First-principles data

Within PBEsol, Ca2Cu3O5 (space group Cmmm, #65) is found to have a cell volume of 231.7 Å³ and a number of formula units Z of 2.
W4GeSi7 (space group P4mm) was studied in r2SCAN, where its volume of the unit cell (12 atoms) equals 163.4 Å³.